Computed values

## RbPb2NpBr8 (P2/m)
r2SCAN+rVV10 results
net moment: 4.00 μB/formula unit

## Mn5Co7Si4 (P-43m)
DFT-PBE results
net moment: 18.00 μB/formula unit

## Ni3Pt8Cu (P-3m1)
DFT-r2SCAN results
remark: the magnetic order is undecided
net moment: 1.8 μB/formula unit

## Ca2La3Ge5 (Cmcm)
DFT-r2SCAN results
net moment: 0.00 μB/formula unit

## BaV2Sb2 (I4/mmm)
DFT-r2SCAN results
remark: the magnetic order is undecided
net moment: 6.0 μB/formula unit

## MgBeTe2 (P41212)
r2SCAN+rVV10 results
net moment: 0.00 μB/formula unit

## Ta3Nb3Sn2 (R32)
DFT-PBE results
net moment: 0.00 μB/formula unit

## Ti3AlH (Pm-3m)
DFT-r2SCAN results
net moment: 0.00 μB/formula unit

## Mg3ZnO4 (Pm-3m)
DFT-HSE06 results
net moment: 0.00 μB/formula unit

## MnPtNi6 (Pmm2)
DFT-PBEsol results
remark: another spin order may be lower
net moment: 7.32 μB/formula unit

## K2SnSiH6 (Pm)
r2SCAN+rVV10 results
net moment: 0.00 μB/formula unit

## Tl3CdF5 (C2/m)
r2SCAN+rVV10 results
net moment: 0.00 μB/formula unit

## tetragonal zircon bismuth vanadate (I41/amd)
r2SCAN+rVV10 results
net moment: 0.00 μB/formula unit

## NaLi3N (P-3m1)
r2SCAN+rVV10 results
net moment: 0.00 μB/formula unit

## Ti6Ga2C (Fm-3m)
AM05 results
net moment: 1.62 μB/formula unit

## NbMnPd4 (C2/m)
DFT-r2SCAN results
net moment: 0.00 μB/formula unit

## GdSH (P4/nmm)
r2SCAN+SOC results
remark: another spin order may be lower
net moment: 6.98 μB/formula unit

## KPt2AlO6 (P-31m)
r2SCAN+rVV10 results
net moment: 0.00 μB/formula unit

## Sr8O7(O2) (Immm)
DFT-r2SCAN results
net moment: 0.00 μB/formula unit

## FeNi4AsTe2 (Pc)
DFT-r2SCAN results
net moment: 0.00 μB/formula unit

## Ga15Mo8SbO48 (Fmm2)
r2SCANh results
remark: the magnetic order is undecided
net moment: 0.00 μB/formula unit

## NaBiO2 (Ibam)
DFT-r2SCAN results
net moment: 0.00 μB/formula unit

## ZnAsP (I212121)
DFT-r2SCAN results
net moment: 0.00 μB/formula unit

## Fe2Cr5S8 (P-3m1)
DFT-PBE results
net moment: 8.63 μB/formula unit